DFT results

| Compound | Space group | Method | SOC-corrected r2SCAN band gap [eV] |
|---|---|---|---|
| CuScW$_2$O$_8$ | C2/c | r2SCAN + SOC | 0.93 |
| BaAu$_2$SiS$_4$ | I222 | r2SCAN + SOC | 1.13 |
| Ca$_2$(O$_2$)Cl$_2$ | C2/m | r2SCAN + SOC | 3.47 |
| BeSe2O5 | P-1 | r2SCAN + SOC | 3.75 |
| RbK2Tl3Cl6 | C2/m | r2SCAN + SOC | 3.87 |
| Sn$_6$NbOF$_{15}$ | Cc | r2SCAN + SOC | 3.12 |
| Rb$_2$Ra$_2$O$_3$ | C2/m | r2SCAN + SOC | 0.81 |
| C16H14Br2S2 | P1 | r2SCAN + SOC | 3.22 |